O2STb2 [P-3m1, #164] | r2SCAN | Fröhlich α (electrons): 1.65 | electron polaron binding energy: 97 meV | m*_pol (electron): 0.88 m0 | hole Fröhlich parameter α_h: 2.35 | hole-polaron binding energy E_b: 140 meV